Computed values

| Crystal | Symmetry | Method | Result |
|---|---|---|---|
| As₄LaRh₆ | P6̄m2 | r2SCAN | Bader partial charge averaged over La sites 1.58 e; Bader partial charge averaged over Rh sites -0.21 e; Bader partial charge averaged over As sites -0.08 e |
| Cu₂SSe₃ | Pm | r2SCAN | Bader partial charge averaged over Cu sites 0.57 e; Bader partial charge averaged over Se sites -0.21 e; Bader partial charge averaged over S sites -0.50 e |
| Hf6IrTe2 | P-62m | r2SCAN | Bader partial charge averaged over Hf sites 1.03 e; Bader partial charge averaged over Ir sites -2.72 e; Bader partial charge averaged over Te sites -1.73 e |
| BiO₁₄Ru₄Y₃ | R3̄m | r2SCAN | Bader partial charge averaged over Y sites 2.27 e; Bader partial charge averaged over Bi sites 2.01 e; Bader partial charge averaged over Ru sites 1.89 e; Bader partial charge averaged over O sites -1.17 e |
| C₆Ta₅Zr | C2/m | r2SCAN | Bader partial charge averaged over Zr sites 1.96 e; Bader partial charge averaged over Ta sites 2.01 e; Bader partial charge averaged over C sites -2.00 e |
| AgGe₁₃PSi₁₇ | Pm | r2SCAN | Bader partial charge averaged over Ag sites -0.17 e; Bader partial charge averaged over Ge sites -0.18 e; Bader partial charge averaged over Si sites 0.20 e; Bader partial charge averaged over P sites -0.92 e |
| Br₆Na₂RbU | R3 | r²SCAN+U | Bader partial charge averaged over Rb sites 0.86 e; Bader partial charge averaged over Na sites 0.88 e; Bader partial charge averaged over U sites 2.03 e; Bader partial charge averaged over Br sites -0.78 e |
| Au4Al | Cmmm | r2SCAN | Bader partial charge averaged over Au sites -0.53 e; Bader partial charge averaged over Al sites 2.12 e |
| AgBiF₅Rb | C2/c | r2SCAN | Bader partial charge averaged over Rb sites 0.92 e; Bader partial charge averaged over Ag sites 0.76 e; Bader partial charge averaged over Bi sites 2.24 e; Bader partial charge averaged over F sites -0.78 e |
| Au₄Ca₃Cu₂ | C2/m | r2SCAN | Bader partial charge averaged over Ca sites 1.44 e; Bader partial charge averaged over Cu sites -0.12 e; Bader partial charge averaged over Au sites -1.02 e |
| TlAgTeCl6 | P312 | r²SCAN+rVV10 | Bader partial charge averaged over Tl sites 0.79 e; Bader partial charge averaged over Ag sites 0.64 e; Bader partial charge averaged over Te sites 1.84 e; Bader partial charge averaged over Cl sites -0.54 e |
| Sr2SbO2Se2 | C2/m | r2SCAN | Bader partial charge averaged over Sr sites 1.57 e; Bader partial charge averaged over Sb sites 1.68 e; Bader partial charge averaged over O sites -1.37 e; Bader partial charge averaged over Se sites -1.04 e |
| CsKTl2Cl4 | P2/m | r²SCAN+rVV10 | Bader partial charge averaged over Cs sites 0.84 e; Bader partial charge averaged over K sites 0.86 e; Bader partial charge averaged over Tl sites 0.73 e; Bader partial charge averaged over Cl sites -0.79 e |
| Ca₅PSb₂ | Pnma | r²SCAN+rVV10 | Bader partial charge averaged over Ca sites 1.34 e; Bader partial charge averaged over Sb sites -2.12 e; Bader partial charge averaged over P sites -2.16 e |
| Zr2Ru5AlSi2 | P4/mbm | r2SCAN | Bader partial charge averaged over Zr sites 1.72 e; Bader partial charge averaged over Ru sites -1.31 e; Bader partial charge averaged over Al sites 1.73 e; Bader partial charge averaged over Si sites 0.70 e |
| C₂₂H₄F₁₀N₄O₂ | P1̄ | r²SCAN+rVV10 | Bader partial charge averaged over C sites 0.52 e; Bader partial charge averaged over H sites 0.12 e; Bader partial charge averaged over O sites -1.12 e; Bader partial charge averaged over N sites -0.74 e; Bader partial charge averaged over F sites -0.66 e |
| Am₂O₂Pb | I4/mmm | r2SCAN | Bader partial charge averaged over Pb sites -0.88 e; Bader partial charge averaged over Am sites 1.74 e; Bader partial charge averaged over O sites -1.30 e |
| C₁₆H₁₆O₆ | P1̄ | r²SCAN+rVV10 | Bader partial charge averaged over C sites 0.37 e; Bader partial charge averaged over H sites 0.07 e; Bader partial charge averaged over O sites -1.18 e |
| Ag₂PtY | I4/mmm | r2SCAN | Bader partial charge averaged over Y sites 1.75 e; Bader partial charge averaged over Pt sites -1.22 e; Bader partial charge averaged over Ag sites -0.26 e |
| Mn₅Nb₄Zr | P4/mmm | r2SCAN | Bader partial charge averaged over Zr sites 0.88 e; Bader partial charge averaged over Nb sites 0.63 e; Bader partial charge averaged over Mn sites -0.68 e |
| CoIr2Zn | R3m | r2SCAN | Bader partial charge averaged over Co sites 0.47 e; Bader partial charge averaged over Ir sites -0.47 e; Bader partial charge averaged over Zn sites 0.46 e |
| Ba2Pt6InSi | C2/m | r2SCAN | Bader partial charge averaged over Ba sites 1.38 e; Bader partial charge averaged over Pt sites -0.79 e; Bader partial charge averaged over In sites 0.62 e; Bader partial charge averaged over Si sites 1.39 e |
| AlC₂SiV₄ | P6̄m2 | r2SCAN | Bader partial charge averaged over V sites 1.14 e; Bader partial charge averaged over Al sites -0.28 e; Bader partial charge averaged over Si sites -0.79 e; Bader partial charge averaged over C sites -1.75 e |
| C₂H₆N₃O₄PS | Cc | r²SCAN+rVV10 | Bader partial charge averaged over C sites 0.79 e; Bader partial charge averaged over H sites 0.53 e; Bader partial charge averaged over P sites 3.87 e; Bader partial charge averaged over O sites -1.51 e; Bader partial charge averaged over N sites -0.99 e; Bader partial charge averaged over S sites 0.40 e |
| Al₂La₂Pd₃Pt | P3m1 | r2SCAN | Bader partial charge averaged over La sites 1.57 e; Bader partial charge averaged over Pd sites -1.37 e; Bader partial charge averaged over Pt sites -2.06 e; Bader partial charge averaged over Al sites 1.51 e |
| CsF₄V | P2/c | r²SCAN+U | Bader partial charge averaged over Cs sites 0.93 e; Bader partial charge averaged over V sites 2.13 e; Bader partial charge averaged over F sites -0.77 e |
| Ca4Ni2Ga3 | C2/m | r2SCAN | Bader partial charge averaged over Ca sites 1.24 e; Bader partial charge averaged over Ni sites -1.06 e; Bader partial charge averaged over Ga sites -0.94 e |
| CuMoF6 | P-1 | r²SCAN+U | Bader partial charge averaged over Cu sites 1.45 e; Bader partial charge averaged over Mo sites 2.67 e; Bader partial charge averaged over F sites -0.69 e |
| CaMg2Cu2Si2 | R-3m | r2SCAN | Bader partial charge averaged over Ca sites 1.41 e; Bader partial charge averaged over Mg sites 1.55 e; Bader partial charge averaged over Cu sites -0.69 e; Bader partial charge averaged over Si sites -1.57 e |
| Y3RuRh2 | Cmmm | r2SCAN | Bader partial charge averaged over Y sites 1.57 e; Bader partial charge averaged over Ru sites -1.60 e; Bader partial charge averaged over Rh sites -1.56 e |
| BaBi₂Cs₂Zn | Pmc2₁ | r²SCAN+rVV10 | Bader partial charge averaged over Cs sites 0.64 e; Bader partial charge averaged over Ba sites 1.30 e; Bader partial charge averaged over Zn sites 0.08 e; Bader partial charge averaged over Bi sites -1.33 e |
| Ag₃BiMg₄ | R3̄m | r2SCAN | Bader partial charge averaged over Mg sites 1.54 e; Bader partial charge averaged over Ag sites -1.47 e; Bader partial charge averaged over Bi sites -1.75 e |